| Compound | Space group | System | Method | Remark | Result | lab value |
|---|---|---|---|---|---|---|
| AuI8Rb2 | C2/m, No. 12 | - | r2SCAN+rVV10 | - | N(E_F) 0.15 per eV per atom | - |
| Ca2Mn3O8 | C2/m, No. 12 | - | Boltzmann equation in the hybrid HSE06 | - | wave-like tunneling fraction of κ_L at room temperature from the Boltzmann transport equation with HSE06 1.81 %; average phonon broadening relative to mode frequency at room temperature from the BTE with the HSE06 hybrid functional 0.83 % | - |
| MgO4V2 | I41/a, No. 88 | (101)-oriented surface, terminated by half a layer of V over Mg | r2SCAN+U | - | V magnetic moment (topmost sites, within atomic spheres) 1.88 Bohr magnetons | - |
| defect chalcopyrite HgGa2Te4 | I-4 | holes | HSE06 with spin–orbit coupling | - | thermoelectric power (TEP) at 600 K with doping of 1e+18 per cubic centimetre 504 μV K⁻¹; thermoelectric power (TEP) at 600 K with doping of 1e+19 per cubic centimetre 317 μV K⁻¹; thermoelectric power (TEP) at 600 K with doping of 1e+20 per cubic centimetre 174 μV K⁻¹; thermoelectric power (TEP) at 600 K with doping of 1e+21 per cubic centimetre 70 μV K⁻¹ | - |
| Cl6PdS2 | P-1, No. 2 | - | HSE06+D3 | - | lowest optical-branch frequency at the BZ center (negative for an imaginary mode) 49.17 1/cm | - |
| InLa3Mg3Pt2 | P-62m, No. 189 | - | r²SCAN | - | EFG V_zz (La) -10.9 ×10²¹ V/m²; absolute value of eQV_zz/h at the lanthanum nucleus 54.4 MHz; La NQR frequency ν_NQR (highest line) 11.6 MHz; EFG V_zz (Mg) -0.20 ×10²¹ V/m² | - |
| Au4Mg3 | I4/mmm, No. 139 | - | r²SCAN | - | maximum ρλ over the transport axes 12.0 ×10⁻¹⁶ Ω m² | - |
| Mg2CoAl | P63/mmc | on the lattice of Mg2PtAl | GGA-PBEsol | - | elastic constant C33 77.97 GPa; elastic constant C44 35.52 GPa; Voigt-Reuss-Hill Poisson ratio ν_VRH 0.277; longitudinal sound velocity v_l (polycrystalline) 5.546 km s⁻¹; polycrystalline transverse sound velocity 3.082 km s⁻¹; Debye characteristic temperature from elastic data 393.0 K | - |
| Al16Fe3HfNb3Ru | P4mm, No. 99 | - | r²SCAN | - | density ρ 5.34 g/cm^3; atomisation energy per atom 4.71 eV/atom; DOS at the Fermi level 0.285 per eV per atom | - |
| CdCu2GeSeTe3 | Cm, No. 8 | +0.75% biaxial strain in the (001) plane | MACE-MPA-0 (machine-learned potential) | - | lowest optical-branch frequency at the BZ center (negative for an imaginary mode) 45.75 1/cm | - |
| Ba2IrNbO6 | P63/mmc, No. 194 | - | HSE | - | magnetic moment 0.00 μ_B/atom | - |
| N2ScZr | P4/nmm, No. 129 | - | r²SCAN | - | E_f -2.10 eV/atom | - |
| Hf2Sc2Zr | R-3m, No. 166 | - | r²SCAN | - | imaginary part of the interband dielectric function at 3 eV 12; imaginary part of the interband dielectric function at 5 eV 6.3 | - |
| AuPtRh2Sc4 | R-3m, No. 166 | - | r²SCAN | - | absorption cross section per particle volume (C_abs/V) for a small sphere immersed in water, 400 to 700 nm 27 μm²/μm³; absorption cross section per particle volume (C_abs/V) for a small sphere immersed in water, 700 to 1350 nm 6.4 μm²/μm³ | - |
| Ta6Rh5Pd | Immm | - | r²SCAN | - | average Bader volume per Ta atom 13.9 Å³; average Bader volume per Rh atom 17.4 Å³; average Bader volume per Pd atom 17.2 Å³ | - |
| Lu3Se2S2 | C2/m | (201) surface | r2SCAN+rVV10 | - | WF 3.46 eV | - |
| CoCr2O4(100) [Fd-3m] covered by Na(100) [Im-3m] | - | - | r2SCAN+rVV10 with HSE06 band edges | this method failed a lab check: a barrier's change between two metals on one substrate | n-SBH 1.87 eV; p-SBH 1.98 eV | - |
| CaF5Ti | P21/c, No. 14 | - | r2SCAN+U | - | average Bader volume per Ca atom 11.8 Å³; average Bader volume per Ti atom 8.2 Å³; average Bader volume per F atom 16.4 Å³ | - |
| Ca3SnS4 | I4132 | - | HSE | - | theoretical bandgap energy 2.65 eV | - |
| FeRh4Si2 | R-3m, No. 166 | (0001)-oriented surface, 19.9 Å film | r²SCAN | - | magnetic moment 0.66 μ_B/atom | - |
| AgAu2Ga | P4/mmm, No. 123 | - | r²SCAN | - | N(E_F) including spin-orbit coupling 0.30 per eV per atom | - |
| Ce2K3NaO6 | C2/m, No. 12 | - | r²SCAN | - | electron effective mass m* 25.00 m_e | - |
| CuNiSb | F-43m, No. 216 | - | r²SCAN | - | E_f -0.10 eV/atom | - |
| EuF6In | Fm-3m, No. 225 | - | r²SCAN | - | energy above hull (E_hull) 68 meV atom⁻¹; atomisation energy per atom 4.56 eV/atom; density ρ 3.97 g/cm^3 | - |
| tetragonal BiFeO3 | - | -1.2% uniaxial strain along [110] | rev-vdW-DF2 | - | max. atomic spin moment m_s 3.651 Bohr magnetons; strain energy per atom 1.168 meV atom⁻¹; σ (uniaxial, tension positive) -2.247 GPa | unstrained BiFeO3 (R3c): ordered moment 3.75 μB (for Fe) |
| Ba2MnZrO6 | Fm-3m | at 300 K | r2SCAN+U | - | phonon frequency below which 50% of the heat is carried 66 1/cm; phonon frequency below which 90% of the heat is carried 257 1/cm | - |
| HfO4Zn2 | C2/m, No. 12 | (201)-oriented surface, terminated by O over Zn | r²SCAN | - | surface energy γ 1.05 J m-2 | - |
| C18H14O2S2 | P-1, No. 2 | - | r2SCAN+rVV10 | - | density-of-states mass of conduction electrons 3.7 m_e; CB effective density of states at room temperature 1.8e+20 cm⁻³; ΔE to next CB 0.53 eV; effective mass of holes 2.5 m_e; valence-band density-of-states effective mass 3.7 m_e; hole effective density of states (Nv) at room temperature 1.8e+20 cm⁻³ | - |
| Ca3InP | C2/m, No. 12 | - | r2SCAN+rVV10 | - | N(E_F) 0.30 per eV per atom | - |
| C18H12N6NiS4 | P-1, No. 2 | - | r2SCAN+rVV10 | - | shear modulus of elasticity 5.6 GPa; Young's modulus of elasticity 15.1 GPa; Poisson's ratio 0.34; density ρ 1.66 g/cm^3; modulus of hydrostatic compression 15.2 GPa; universal anisotropy index A^U 3.3 | - |
| Al4La | I4/mmm, No. 139 | neutral Vac_Al, site 4e at 0 0 0.38, Al-rich | r²SCAN | - | E_form 0.43 eV | - |
| MnNi2Ta | P4/mmm, No. 123 | - | r²SCAN | - | EFG V_zz (Ta) -0.27 ×10²¹ V/m²; η of the EFG at Ta 0.00; absolute value of eQV_zz/h at the tantalum nucleus 20.4 MHz; Ta NQR frequency ν_NQR (highest line) 4.38 MHz; EFG V_zz (Mn) 1.33 ×10²¹ V/m²; η of the EFG at Mn 0.00 | - |